DFT results

crystal	space group	theory	result
BaCu₂O₃	I4₁/amd, no. 141	r2SCAN+U	conventional cell volume (Z = 4) 345.4 Å³
anhydrite III (calcium sulphate)	P6₂22, no. 180	DFT (LDA)	conventional cell volume 250.8 Å³; number of atoms in the cell 18; volume per atom 13.93 Å³